Crystal & Space group & System & Method & Remark & Result \\
\hline
Sr4MoO6 & C2/c & (11-1) surface, ending in Sr2O2 over Sr & r2SCAN+U & - & vertical relaxation of surface oxygen (negative towards the centre of the slab) -0.10 Å; vertical relaxation of surface strontium (negative towards the centre of the slab) -0.27 Å \\
trigonal HgSnS$_2$ & P3m1 & uniaxial [11$\bar{2}$0] strain of +1.5%, laterally clamped & DFT-r2SCAN & doubtful: it relaxed to a cell whose proportions differ from the given one's by over 8% & strain energy 1.547 meV per atom; uniaxial stress (tension positive) 1.159 GPa \\
zinc blende Si$_{0.5}$Ge$_{0.5}$ & - & [110] axis strained uniaxially by +0.75% & DFT-PBEsol & - & lowest zone-center optical phonon frequency (negative if imaginary) 403.8 cm^-1 \\
half-Heusler BiCoZr(331) surface & - & spin-restricted & r2SCAN+rVV10 & may be polar & surface energy per unit area 1.98 J/m^2 \\
orthorhombic IrRuO$_4$ & Pmn2$_1$ & under biaxial strain of +1.2% in the (001) plane & DFT (LDA) & - & strain energy 3.051 meV per atom; average of the two in-plane principal stresses (tension taken as positive) 3.929 GPa \\
SiGe3 & R3m & +3% biaxial strain in the (0001) plane, other dimensions held & r2SCAN50 & - & computed E$_g$ (direct) 2.499 eV; strain energy 27.32 meV per atom; average of the two in-plane principal stresses (tension taken as positive) 6.374 GPa \\
Mg2Cd3S4Te & I-4m2 & Au substituting for Cd (next to 4 S), 1 in 15 & DFT-HSE06 & doubtful: the cell isn't fully relaxed & computed largest E$_g$ near the Fermi energy 1.506 eV; computed occupied-unoccupied gap 0.128 eV; net spin magnetic moment per cell 1 μB; largest local spin magnetic moment μ$_{spin}$ 0.330 μB \\
orthorhombic Al$_4$NiAg$_2$Co & Pmmm & - & MGGAC & - & magnetic moment 0.12 μB per atom \\
MgZn3S2Se2 & R-3m & on the lattice of MgCd3S2Se2 & DFT-r2SCAN & - & lowest zone-center optical phonon frequency (negative if imaginary) -103.6 cm^-1 \\
rhombohedral VGaO$_2$(01$\bar{1}$2) surface & R$\bar{3}$m & outermost layer O, subsurface GaV & DFT-r2SCAN & - & magnetization integrated within the sphere around each topmost V atom 1.34 μB \\
Hf6Ga2Al & P-62m & - & DFT-r2SCAN & - & N(E$_F$) 0.75 per eV per atom \\
LiCdSbF6 & P312 & 121Sb Mössbauer spectrum & DFT-r2SCAN & - & δ(Sb) relative to InSb -12.69 mm/s; eQV_zz(Sb) 0.51 mm/s; zz component of the Sb electric-field-gradient tensor in its principal axis system -1.17 ×10²¹ V/m²; Sb quadrupolar asymmetry parameter η$_Q$ 0.00 \\
rhombohedral IrLa$_2$Ca & R$\bar{3}$m & - & DFT-r2SCAN & - & unscreened plasma energy of the conduction electrons 3.17 eV; energy of the lowest-lying plasmon 10.24 eV; plasmonic quality factor −ε$_1$/ε$_2$ at 633 nm 0.70; solar-weighted absorptance of an optically thick sample 44 %; luminous transmittance of a 10 nm thick film 54 %; spectral extent of optical hyperbolicity 0.00 eV \\
monoclinic ordered Nb$_{0.5}$Ta$_{0.5}$S$_{1.75}$Te$_{0.25}$ & Pm & - & rVV10 & - & bulk modulus 47 GPa \\
monoclinic VFrS$_2$ & C2/c & - & r2SCAN+rVV10 shifted to the HSE06 gap & - & computed blueshift of the absorption onset from the bandgap 0.19 eV; direct absorption onset at α = 10 μm⁻¹ 3.47 eV; optical absorption coefficient for vertical transitions at a wavelength of 589 nm 0.72 per μm; ideal solar cell efficiency η (thickness L = 0.5 μm, direct absorption) 18.2 % \\
orthorhombic Al$_4$AuPtSr$_2$ & Amm2 & - & DFT-r2SCAN & - & Pt 5d orbital occupancy per atom 9.1; normalized first moment of the occupied Pt 5d projected density of states about E$_F$ -4.09 eV; Au 5d orbital occupancy per atom 9.6; normalized first moment of the occupied Au 5d projected density of states about E$_F$ -5.83 eV; Al 3p orbital occupancy per atom 2.5; normalized first moment of the occupied Al 3p projected density of states about E$_F$ -2.86 eV \\
D022 Pd$_3$Ta & I4/mmm & T/K = 600 & DFT-r2SCAN & metallic, and in good metals electrons carry most of the heat; by r2SCAN, their part is 74 W/(m K) at 300 K; the lattice part leaves out scattering by electrons, so may be too high & phonon thermal conductivity along the a axis 5.2 W/mK; κ$_{ph}$ ∥ b 5.2 W/mK; κ$_L$ along c 4.5 W/mK \\
orthorhombic Li$_2$NaPO$_4$ & Pnma & - & DFT-r2SCAN & without LO-TO splitting & highest Γ-point phonon frequency 1119 cm^-1 \\
trigonal Cr$_2$Ga$_4$O$_9$ & P$\bar{3}$c1 & - & r2SCAN+U & - & Pugh's ratio B/G 2.10; longitudinal speed of sound 7.99 km s⁻¹; sound velocity v$_T$ (shear mode) 4.31 km s⁻¹; average sound velocity 4.82 km s⁻¹; Debye temperature (Θ$_D$) 673 K; theoretical minimum κ$_L$ 2.0 W/mK \\
trigonal W$_5$S$_6$ & P$\bar{3}$1c & - & SevenNet-l3i5 (machine-learned potential) & without LO-TO splitting & highest Γ-point phonon frequency 476 cm^-1 \\
monoclinic Ga$_3$Cu$_2$Zr$_2$ & P2$_1$/m & neutral antisite Ga on the Zr sublattice (Ga$_\text{Zr}$) (9-fold site), simulation box of 28 atoms & optB88-vdW & - & DOS within ~0.4 eV of E$_F$ 0.412 states/eV per atom \\
monoclinic MnNaO$_4$ & P2$_1$/c & - & DFT-r2SCAN & - & effective mass of electrons at an angle of 14° to the normal of the (100) plane 4.4 m_0; effective electron mass at 14° to the c direction 5.2 m_0; effective electron mass in the b direction 8.2 m_0 \\
MgO (001)/Ta (110) interface & - & - & r2SCAN+rVV10 & this method failed a lab check: a work of adhesion's change between two substrates & interfacial work of separation 0.92 J/m^2; work of adhesion (lesser of the work of separation and twice the metal surface energy) 0.92 J/m^2; contact angle 133 ° \\
orthorhombic TiZn$_2$ON$_2$ & Cmc2$_1$ & migration of the Zn interstitial, ion charge: 2, path: the easiest & r2SCAN on a learned potential's paths & - & migration energy barrier 0.18 eV \\
monoclinic InLiSi$_2$O$_6$ & C2/c & - & DFT-r2SCAN & - & shear modulus G 62.1 GPa; elastic modulus (E) 157 GPa; Poisson's ratio ν 0.27; ρ 4.03 g cm⁻³; hydrostatic bulk modulus 109 GPa; universal elastic anisotropy (A$_U$) 0.65 \\
orthorhombic Al$_2$La$_3$Sr & Pmc2$_1$ & - & DFT-r2SCAN & - & Sr 4d partial density of states at the Fermi level per eV per Sr atom 0.33; La 5d partial density of states at the Fermi level per eV per La atom 1.19; La 4f partial density of states at the Fermi level per eV per La atom 0.11; Al 3p partial density of states at the Fermi level per eV per Al atom 0.38 \\
AcPtGe3 & I4mm & - & r2SCAN+rVV10 & - & computed energy gap 0.00 eV \\
Ni3AgSn2Sb & Cm & - & GAM & doubtful: it includes the strain energy of another functional's geometry & ΔE$_f$ -0.03 eV per atom \\
monoclinic SnIn$_{10}$S$_{14}$(010) surface & Pm & - & DFT-r2SCAN & - & surface energy per unit area 0.66 J/m^2 \\
orthorhombic IrYSb & Pnma & - & DFT-r2SCAN & - & colour parameter L* 69; color coordinate a* 3; color parameter b* 0.00; C* 3 \\
tetragonal ZnY$_5$Se$_4$ & I4/m & - & DFT-r2SCAN & - & zz component of the Zn electric-field-gradient tensor in its principal axis system -0.42 ×10²¹ V/m²; Zn quadrupolar asymmetry parameter η$_Q$ 0.00; modulus of the zinc nuclear quadrupole coupling e²Qq/h 1.25 MHz; maximum zinc nuclear quadrupole resonance (NQR) frequency 0.375 MHz; zz component of the Se electric-field-gradient tensor in its principal axis system 2.64 ×10²¹ V/m²; Se quadrupolar asymmetry parameter η$_Q$ 0.78 \\
Ca2YNpN4 & P2/m & - & DFT-r2SCAN & - & effective density of states in the valence band at 300 K 1.1e+20 cm⁻³; spacing between the uppermost valence band and the next one of like spin 0.65 eV; energy spacing ΔE between the α- and β-spin valence-band tops 1.29 eV \\